First-principles data

crystal & space group & functional & result \\
\hline
Ba4SbOTe & Cmcm & r²SCAN+rVV10 & plasma frequency ω$_{p}$ 2.02 eV; r.m.s. Fermi speed 2.81 ×10⁵ m/s; product of electrical resistivity ρ and carrier mean free path λ 36.2 ×10⁻¹⁶ Ω m²; smallest principal plasma frequency 1.42 eV; largest principal value of ω$_{p}$ 2.34 eV; ρ × λ (best axis) 28.7 ×10⁻¹⁶ Ω m² \\
IrGe2 & Cmce & DFT (r2SCAN) & plasma frequency ω$_{p}$ 5.00 eV; r.m.s. Fermi speed 6.96 ×10⁵ m/s; product of electrical resistivity ρ and carrier mean free path λ 14.9 ×10⁻¹⁶ Ω m²; smallest principal plasma frequency 3.18 eV; largest principal value of ω$_{p}$ 5.71 eV; ρ × λ (best axis) 11.8 ×10⁻¹⁶ Ω m² \\
SrZr$_{2}$Se$_{4}$ & Cmcm & r²SCAN+rVV10 & plasma frequency ω$_{p}$ 1.69 eV; r.m.s. Fermi speed 2.76 ×10⁵ m/s; product of electrical resistivity ρ and carrier mean free path λ 53.4 ×10⁻¹⁶ Ω m²; smallest principal plasma frequency 1.07 eV; largest principal value of ω$_{p}$ 2.24 eV; ρ × λ (best axis) 36.7 ×10⁻¹⁶ Ω m² \\
half-Heusler MnPdSb & F-43m & DFT (r2SCAN) & plasma frequency ω$_{p}$ 5.61 eV; r.m.s. Fermi speed 8.97 ×10⁵ m/s; product of electrical resistivity ρ and carrier mean free path λ 14.5 ×10⁻¹⁶ Ω m²; spin polarization of the current 71 % \\
La$_{8}$Rh$_{5}$Cu & I-4 & DFT (r2SCAN) & plasma frequency ω$_{p}$ 1.44 eV; r.m.s. Fermi speed 3.13 ×10⁵ m/s; product of electrical resistivity ρ and carrier mean free path λ 83.8 ×10⁻¹⁶ Ω m²; smallest principal plasma frequency 1.30 eV; largest principal value of ω$_{p}$ 1.51 eV; ρ × λ (best axis) 78.5 ×10⁻¹⁶ Ω m² \\
Ni$_{4}$AuGa & C2/m & DFT (r2SCAN) & plasma frequency ω$_{p}$ 4.96 eV; r.m.s. Fermi speed 3.50 ×10⁵ m/s; product of electrical resistivity ρ and carrier mean free path λ 9.14 ×10⁻¹⁶ Ω m²; smallest principal plasma frequency 4.50 eV; largest principal value of ω$_{p}$ 5.39 eV; ρ × λ (best axis) 8.71 ×10⁻¹⁶ Ω m² \\
FeNi4Pt4 & I4/mmm & DFT (r2SCAN) & plasma frequency ω$_{p}$ 5.80 eV; r.m.s. Fermi speed 5.58 ×10⁵ m/s; product of electrical resistivity ρ and carrier mean free path λ 9.57 ×10⁻¹⁶ Ω m²; smallest principal plasma frequency 5.67 eV; largest principal value of ω$_{p}$ 5.86 eV; ρ × λ (best axis) 9.57 ×10⁻¹⁶ Ω m² \\
In2Ga6Al & Cmmm & DFT (r2SCAN) & plasma frequency ω$_{p}$ 7.35 eV; r.m.s. Fermi speed 10.3 ×10⁵ m/s; product of electrical resistivity ρ and carrier mean free path λ 10.0 ×10⁻¹⁶ Ω m²; smallest principal plasma frequency 6.52 eV; largest principal value of ω$_{p}$ 8.40 eV; ρ × λ (best axis) 8.09 ×10⁻¹⁶ Ω m² \\
YScNi$_{4}$ & F-43m & DFT (r2SCAN) & plasma frequency ω$_{p}$ 3.07 eV; r.m.s. Fermi speed 3.25 ×10⁵ m/s; product of electrical resistivity ρ and carrier mean free path λ 18.6 ×10⁻¹⁶ Ω m² \\
ScPtGaSi & C2/m & DFT (r2SCAN) & plasma frequency ω$_{p}$ 3.63 eV; r.m.s. Fermi speed 5.40 ×10⁵ m/s; product of electrical resistivity ρ and carrier mean free path λ 23.0 ×10⁻¹⁶ Ω m²; smallest principal plasma frequency 3.39 eV; largest principal value of ω$_{p}$ 3.90 eV; ρ × λ (best axis) 18.4 ×10⁻¹⁶ Ω m² \\
Ba$_{3}$Pd$_{2}$In & P2$_{1}$/c & DFT (r2SCAN) & plasma frequency ω$_{p}$ 1.47 eV; r.m.s. Fermi speed 1.95 ×10⁵ m/s; product of electrical resistivity ρ and carrier mean free path λ 48.3 ×10⁻¹⁶ Ω m²; smallest principal plasma frequency 1.19 eV; largest principal value of ω$_{p}$ 1.74 eV; ρ × λ (best axis) 35.9 ×10⁻¹⁶ Ω m² \\
Sr$_{2}$Cu$_{4}$SnAs$_{3}$ & P-4m2 & DFT (r2SCAN) & plasma frequency ω$_{p}$ 3.62 eV; r.m.s. Fermi speed 5.31 ×10⁵ m/s; product of electrical resistivity ρ and carrier mean free path λ 22.7 ×10⁻¹⁶ Ω m²; smallest principal plasma frequency 1.63 eV; largest principal value of ω$_{p}$ 4.28 eV; ρ × λ (best axis) 16.8 ×10⁻¹⁶ Ω m² \\